Computed values

r2SCAN, at 300 K with vibrations predicts that Al₃Sc₉O₂ (No. 164) has a r2SCAN volume at room temperature including vibrational effects of 18.50 Å^3/atom.
r2SCAN, at 300 K with vibrations gives AgPd (No. 194) a r2SCAN volume at room temperature including vibrational effects of 16.20 Å^3/atom.